First-principles data

Task: estimate the r2SCAN result for CaPtGe (calcium platinum germanide) (space group P21/c, No. 14).
Answer: DOS(EF) (with SOC) 0.20 per eV per atom

Task: estimate the r2SCAN result for NiRhPtAl (space group I-4m2).
Answer: DOS(EF) (with SOC) 0.60 per eV per atom and atomisation energy per atom including spin-orbit effects 5.26 eV atom⁻¹

Task: estimate the r2SCAN result for WNi2Ir (space group Pmmn).
Answer: DOS(EF) (with SOC) 0.73 per eV per atom and atomisation energy per atom including spin-orbit effects 5.93 eV atom⁻¹

Q: What does r2SCAN give for the Mg-Ag-Au compound Mg3AgAu (space group Pm-3m, No. 221)?
A: The DOS(EF) (with SOC) is 0.33 per eV per atom.

Q: What does r2SCAN give for the Ba-Pt-Ag-Au compound Ba8PtAg2Au (space group P2/m, No. 10)?
A: The DOS(EF) (with SOC) is 0.82 per eV per atom.

Task: estimate the r²SCAN+rVV10 result for Zr2TaTe6 (space group C2/m).
Answer: DOS(EF) (with SOC) 0.41 per eV per atom

Task: estimate the r2SCAN result for the Y-Mg-Sn compound YMg2Sn2 (space group Cmcm, No. 63).
Answer: DOS(EF) (with SOC) 0.30 per eV per atom

Q: What does r2SCAN give for BaRhSn (space group P213)?
A: The DOS(EF) (with SOC) is 0.79 per eV per atom.